First-principles data

[WC] CsAu3S2 (P-3m1): ΔHf = -0.44 eV per atom
[DFT-PBEsol] TlBa2TeO6 (Fm-3m, no. 225): ΔHf = -1.86 eV per atom
[DFT-PBEsol] NbRu2Al (Fm-3m): ΔHf = -0.64 eV per atom
[r2SCAN+U] FeVF8 (P2_1, no. 4): ΔHf = -2.72 eV per atom